Formula	Theory	Valence band discontinuity ΔE_v (positive if higher in the film) [eV]	Conduction band discontinuity ΔE_c (positive if higher in the film) [eV]
strontium telluride (100)/strontium titanate (100)	r2SCAN+rVV10 with HSE06 band edges	2.63	1.49